Calculated properties

Q: What does PBEsol give for Sn4Ge2Se3Te3 (space group P2/m)?
A: The volume of the unit cell is 322.2 Å³ and the number of formula units Z is 1.